## NbNiAs (space group Pnma), (100) surface, 9.4 Å film
DFT (r2SCAN) results
γ_surf: 2.29 J/m2

## Fm-3m Ir2P(110) on Pnma GdScO3(100)
r2SCAN+rVV10 results
minimum atom–atom distance between film and substrate: 2.04 Å
interfacial dipole shift: 1.08 eV

## phosphorene on In2Se3-tet
r2SCAN+rVV10 with HSE06 band edges results
conduction band offset Ec(top layer) − Ec(bottom layer): 0.163 eV

## GdVO₂(SeO₃)₂ (space group P2₁/m, No. 11)
DFT (r2SCAN) results
θCW: 0.57 K

## Te2SO7 (space group Pmn21), Sb on Te's site
hybrid DFT (HSE06) results
remark: The perfect crystal gains by a distortion that a defect or a carrier set off in another calculation, so it is probably unstable at 0 K, and these numbers are for the undistorted form
(+/-) CTL above the VBM: 1.58 eV
(+/-) CTL below the CBM: 2.87 eV

## Y₃ReO₇ (space group C222₁, No. 20)
DFT (r2SCAN) results
ratio of bulk modulus to shear modulus: 1.91
longitudinal sound velocity: 6.35 km/s
shear sound velocity: 3.52 km/s
average speed of sound: 3.92 km/s
Debye temperature θD: 495 K
κph,min: 1.3 W/m·K

## Ag₂HgSnSeS₃ (space group Cm, No. 8)
r2SCAN+rVV10 results
Bader partial charge averaged over Ag sites: 0.41 e
Bader partial charge averaged over Hg sites: 0.55 e
Bader partial charge averaged over Sn sites: 1.50 e
Bader partial charge averaged over Se sites: -0.58 e
Bader partial charge averaged over S sites: -0.76 e

## Ba₅V₂O₄S₈ (space group Cmce, No. 64)
r2SCAN+SOC results
SOC-corrected r2SCAN band gap: 1.39 eV

## YbRe2 (space group P63/mmc)
DFT (r2SCAN) results
Drude plasma frequency: 3.72 eV
√⟨v_F²⟩: 2.95 ×10⁵ m/s
ρλ: 12.2 ×10⁻¹⁶ Ω m²
ωp,min: 3.65 eV
largest principal plasma frequency: 3.86 eV
best-axis ρλ: 9.73 ×10⁻¹⁶ Ω m²

## Ba₃CaSi₂ (space group Ibam, No. 72), Ca antisite on the Ba site, site 4a at 0 0 0.25, in the growth that favours it most
r2SCAN with HSE06 band edges results
E_form (EF at midgap): -0.06 eV

## Ca₃Au₇Si₂ (space group P2/m, No. 10)
DFT (r2SCAN) results
density of states at the Fermi level with spin-orbit coupling: 0.32 per eV per atom

## Ca₂Ni₃CuGa₄ (space group P4̄m2, No. 115)
DFT (r2SCAN) results
avg. Bader vol. (Ca): 13.4 Å^3
avg. Bader vol. (Ni): 17.5 Å^3
avg. Bader vol. (Cu): 16.3 Å^3
avg. Bader vol. (Ga): 17.8 Å^3

## Eu₃Mg₂Cu₂P₄ (space group P3̄m1, No. 164), on the lattice of Ba3Mg2Cu2P4
DFT-PBEsol results
DOS near EF (about ±0.4 eV): 2.030 states/eV per atom
spin polarization near EF: 97.13 %
max. atomic spin moment ms: 6.874 μB

## monoclinic europium(II) iodide
r2SCAN+rVV10 results
principal EFG component Vzz at the Eu site: -3.60 ×10²¹ V/m²
asymmetry parameter of the electric field gradient at Eu: 0.35
abs(CQ) for Eu: 78.5 MHz
highest zero-field quadrupole resonance frequency of the Eu nuclei: 23.0 MHz

## AgAu5Zn6 (space group Cmmm)
DFT (r2SCAN) results
unscreened Drude plasma energy: 8.75 eV
lowest bare plasma energy over all polarisations: 8.62 eV
energy of the lowest plasmon mode: 11.47 eV
LSPR quality factor −ε′/ε″ (λ = 633 nm): 1.2
total solar absorptance of an opaque surface: 18 %
daylight transmittance of a 10 nm film: 30 %

## Zr₂TaC₂N (space group P3̄m1, No. 164)
DFT (r2SCAN) results
bulk elastic modulus: 274 GPa